Calculated properties

formula	space group	case	theory	remark	result
cubic CuGa₅O₈	No. 216	-	HSE06	-	electronic part of the relative permittivity (ε_el) 4.06; refractive index 2.02; birefringence δ 0.000; normal-incidence reflectivity from ε_∞ 0.113; electronic part of the polarisability (α_el) 17.4 Å³ per formula unit
monoclinic Fr₄AmO₄	No. 12	-	r2SCAN+rVV10	-	site-projected magnetic moment of Am 4.61 Bohr magnetons
orthorhombic Cs₂CdSiSe₄	No. 70	-	r2SCAN+rVV10	-	formation energy -1.04 eV/atom
alpha-VO(SO₄)	No. 85	at 300 K	r2SCAN+U+rVV10	-	median phonon mean free path for heat conduction 35 nm; median group velocity of heat-carrying phonons 3.4 km/s; median relaxation time τ of the heat carriers 8.6 ps
Sr2LaAl2O7	I4/mmm	-	r2SCAN	-	d(log moment)/d(log volume) 0.21; bulk modulus of elasticity 154 GPa
I-Cu₂MoS₄	No. 121	Cu monovacancy (VCu)	the study of a defect in HSE06 (with r2SCAN+rVV10's lattice and size correction)	-	HSE06 defect acceptor level above the VBM 0.33 eV; deepest defect transition level measured from the nearer of the VBM and CBM (HSE06) 0.33 eV
trigonal AgZnAlF₆	No. 163	-	r2SCAN	-	shear modulus of elasticity 18.5 GPa; Young's modulus E 50.3 GPa; transverse contraction ratio 0.36; D_calc 4.42 g/cm^3; bulk modulus of elasticity 51.9 GPa; elastic anisotropy index Aᵁ 1.5
monoclinic Mg₃Ni₂Si₄	No. 12	-	r2SCAN	-	volume per atom 15.4 Å³ per atom
gamma′-Ni3Al	Pm-3m	-	r2SCAN	-	Ni RMS displacement per axis at 298 K 0.065 angstrom; Al RMS displacement per axis at 298 K 0.070 angstrom
Fm-3m gold(111)/I4₁md niobium arsenide (001) interface	-	-	r2SCAN+rVV10	-	minimum interfacial distance 2.73 angstrom
Cs2LiYF6	Fm-3m	-	r2SCAN	-	compression modulus 39 GPa
orthorhombic Sc₃BO₆	No. 36	-	r2SCAN	-	maximum longitudinal piezoelectric coefficient e_33* 0.99 C/m2; maximum longitudinal piezoelectric strain constant 4.8 pC/N; maximum shear piezoelectric coefficient d 8.1 pC/N; magnitude of d_h 4.9 pC/N; maximum longitudinal piezoelectric voltage coefficient g_33* 33.5 mV m/N; max. thickness-mode k² 2.4 %
tetragonal MgZr₄Co₅	No. 123	-	r2SCAN	-	formation energy -0.23 eV/atom
trigonal CaCu₂AgAs₂	No. 164	-	r2SCAN	-	magnitude of the Cu quadrupole coupling constant 12.6 MHz; max. NQR freq. (Cu) 6.31 MHz; principal component of the electric field gradient at the silver site -0.51 ×10²¹ V/m²; silver electric field gradient (EFG) asymmetry parameter 0.00; principal component of the electric field gradient at the arsenic site -3.09 ×10²¹ V/m²; arsenic electric field gradient (EFG) asymmetry parameter 0.00
tetragonal Co₂Ni₂Pt₅ (001)	No. 139	-	r2SCAN	on (001), next to Pt	r2SCAN E_act for surface dissociation of H₂O (gas-phase initial state) 0.93 eV; DFT-r2SCAN reaction barrier for H₂O dissociation from the adsorbed molecular precursor 1.21 eV; transition-state (TS) energy for H₂O splitting at the r2SCAN level 0.93 eV; r2SCAN energy of H₂O fragments coadsorbed on neighboring sites 0.42 eV
trigonal K₃Na(SeO₄)₂	-	-	r2SCAN	-	calculated minimum vertical gap between the valence and conduction bands 4.70 eV
(NO2)TaF6	Cmmm	-	r2SCAN+rVV10	-	a-axis hole effective mass 6.7 m_e; hole effective mass along the c axis 12 m_e; hole effective mass along b 16 m_e
ScPd6Sn2	C2/m	-	r2SCAN	metallic, and in good metals electrons carry most of the heat	B/G ratio 3.64; speed of longitudinal sound waves 4.44 km/s; speed of sound (transverse waves) 1.99 km/s; mean sound velocity v_m 2.25 km/s; Debye characteristic temperature 263 K; lower limit of lattice thermal conductivity 0.72 W/m-K
InSiTe	R-3m	at 600 K	r2SCAN+rVV10	-	a-axis lattice thermal conductivity 8.7 W/m-K; κ_L along b 8.7 W/m-K; κ_ph ∥ c 0.91 W/m-K
monoclinic PtSeS	No. 11	-	r2SCAN+rVV10	-	compression modulus 46 GPa
cubic NaPrTe₂	No. 227	Nd-for-Pr substitution (NdPr), in the growth that favours it most	r2SCAN+rVV10 with HSE06 band edges	-	defect formation energy of the 0 charge state for E_F at the valence band edge 0.01 eV
tetragonal MoCo₄Ni₁₅	No. 123	-	r2SCAN	-	net spin moment 0.00 μ_B/atom
monoclinic Mn(HSO₄)₂	No. 14	-	r2SCAN+U	-	conduction-band density-of-states effective mass 0.56 m_e; N_c at 300 K 1.1e+19 cm⁻³; energy of the next same-spin conduction band above the lowest conduction band 0.19 eV; hole mass 11 m_e; density of states effective mass of holes 12 m_e; 300 K effective density of valence-band states N_V 9.9e+20 cm⁻³
WPt2S4Se2	P3m1	-	LDA	-	calculated bandgap 0.00 eV
NaGaSbH	P63mc	-	r2SCAN	-	strong-absorption onset (α = 10 μm⁻¹) 2.419 eV; reflectance R at λ = 589 nm 30.58 %; optical constant n at 589 nm 3.416; extinction coefficient k at 589 nm 0.427; optical constant n at 193 nm 1.291; extinction coefficient k at 193 nm 2.361
RbAs2Cl8	C2/m	-	r2SCAN+rVV10	-	calculated bandgap 0.56 eV
CuGaPb2	I4/mcm	-	r2SCAN	-	D_calc 9.86 g/cm^3; atomisation energy per atom 2.99 eV/atom; electronic DOS g(E_F) 0.425 per eV per atom
zinc-blende SiGe	-	+1% uniaxial strain along [110], other dimensions held	rSCAN	-	strain energy per atom 1.167 meV per atom; σ_uniaxial (tensile > 0) 1.736 GPa
orthorhombic LaNiSi₂ (131)	No. 63	no spin	r2SCAN	-	electron work function 3.47 eV
tetragonal YPdPt₂	No. 123	-	r2SCAN	-	compression modulus 169 GPa
trigonal EuSnSbO₆	No. 149	at 600 K	r2SCAN	-	grain-interior phonon thermal conductivity parallel to a at 100 nm grain size 3.9 W/m-K; phonon thermal conductivity in the b direction inside one 100 nm grain 3.9 W/m-K; κ_L ∥ c (within one 100 nm grain) 3.0 W/m-K
orthorhombic BaSmCuS₃	No. 63	free holes	r2SCAN + SOC	-	thermoelectric power at 600 K and a carrier density of 1e+18 cm⁻³ 669 μV K⁻¹; thermoelectric power at 600 K and a carrier density of 1e+19 cm⁻³ 471 μV K⁻¹; thermoelectric power at 600 K and a carrier density of 1e+20 cm⁻³ 283 μV K⁻¹; thermoelectric power at 600 K and a carrier density of 1e+21 cm⁻³ 126 μV K⁻¹